* amorphous Si49Al45Ti6 oxynitride with 36% N: r2SCAN meta-GGA (remark: a learned potential made the glass) calculated band gap including tail states 2.536 eV